Calculated properties

Formula & Symmetry & Method & Result \\
\hline
intermetallic CoAg & P3m1 & EAM (force field) & unit cell volume 57.07 Å³; number of formula units Z 2 \\
Ta8Ni8GeSi7 & Pm & r2SCAN & unit cell volume 322.1 Å³; number of formula units Z 1; volume per atom 13.42 Å³ \\
intermetallic BaCaPd$_4$Zn$_4$ & Cmmm & MACE-MPA-0 (machine-learned potential) & unit cell volume 415.9 Å³; number of formula units Z 2 \\
thallium nickel tin oxide (Tl$_2$NiSnO$_6$) & C2 & r2SCAN+U & unit cell volume (20 atoms) 244.8 Å³ \\
NaMgSb & F-43m & WC & unit cell volume (Z = 4) 333.8 Å³ \\
tantalum cobalt boride (TaCoB) & Pnma & r2SCAN & unit cell volume 129.0 Å³; number of formula units Z 4 \\
mercury zinc cadmium selenide (HgZnCdSe$_3$) & Cc & HSE06 & unit cell volume 648.4 Å³; number of atoms in the cell 24 \\
Al3O4 & C2 & r2SCAN & unit cell volume 505.7 Å³; number of atoms in the cell 56 \\
O & P3$_2$21 & rev-vdW-DF2 & unit cell volume 107.8 Å³; number of atoms in the cell 9; volume per atom 11.98 Å³ \\
K2PtC2 & P-3m1 & r2SCAN+rVV10 & unit cell volume 116.1 Å³; number of atoms in the cell 5 \\
palladium sulfide (Pd$_4$S) & P$\bar{4}$2$_1$c & PBEsol & unit cell volume 144.8 Å³; number of formula units Z 2 \\
BaSn(PO$_4$)$_2$ & C2/m & r2SCAN+rVV10 & unit cell volume (Z = 2) 333.6 Å³ \\
CaZrAsPO$_8$ & Cm & PBEsol & unit cell volume 328.3 Å³; number of atoms in the cell 24 \\
Ge$_4$TeF$_6$ & R3 & rev-vdW-DF2 & unit cell volume (hexagonal axes) 646.1 Å³; number of formula units Z 3; volume per atom 19.58 Å³ \\
Cs$_2$Na$_2$Mg$_4$AsP$_3$ & I4mm & r2SCAN & unit cell volume (24 atoms) 667.1 Å³ \\
titanium zinc germanide (TiZn$_2$Ge) & P4/mmm & r2SCAN & unit cell volume 58.77 Å³; number of formula units Z 1 \\
Nb2V5 & P6/mmm & r2SCAN & unit cell volume (Z = 1) 104.9 Å³ \\
MnP-type PdSi & - & HSE06 & unit cell volume 116.9 Å³; number of atoms in the cell 8 \\
intermetallic CaZnGa & P$\bar{6}$m2 & r2SCAN & unit cell volume 63.42 Å³; number of atoms in the cell 3; volume per atom 21.14 Å³ \\
Ti$_2$V$_2$C$_3$P & P6$_3$/mmc & r2SCAN & unit cell volume 169.0 Å³; number of atoms in the cell 16 \\
Ta5Ge & Pm & r2SCAN & unit cell volume (Z = 5) 526.8 Å³ \\
lutetium yttrium oxide (Lu$_5$YO$_9$) & P31m & r2SCAN+D3(BJ) & unit cell volume (15 atoms) 190.4 Å³; volume per atom 12.69 Å³ \\
potassium vanadium oxide (KVO$_3$) & Pbcm & revPBE+D3 & unit cell volume (20 atoms) 321.0 Å³ \\
magnesium aluminum sulfide (MgAl$_2$S$_4$) & I$\bar{4}$ & PBE & unit cell volume 316.7 Å³; number of formula units Z 2 \\